tetragonal rutile tin dioxide was studied in vdW-DF-cx, where its unit cell volume (6 atoms) equals 76.15 Å³ and its volume per atom equals 12.69 Å³.
Within PET-MAD-S 1.6 (machine-learned potential), ZnAgRbS₂ in #67 is found to have a volume of the conventional unit cell (Z = 4) of 507.8 Å³.
Within r2SCAN, Cu₂Ru₅Hf in #57 is found to have a unit cell volume (Z = 8) of 893.4 Å³.
Al₂Y₃La₃C₂ in #69 was studied in PBEsol, where its unit cell volume (40 atoms) equals 995.1 Å³.
HgMgS₂ in #31 was studied in PET-OMAD-S (machine-learned potential), where its cell volume V equals 190.4 Å³ and its number of atoms in the cell equals 8.
Au₂Zr₂C in #166 was studied in vdW-DF-cx, where its unit cell volume (hexagonal axes) equals 256.1 Å³ and its number of formula units Z equals 3.
MgAs3P in Pc was studied in PET-OMat-S (machine-learned potential), where its cell volume V equals 230.0 Å³ and its number of atoms in the cell equals 10.
MgS₂ in #205 was studied in LAK, where its conventional cell volume (Z = 4) equals 229.9 Å³.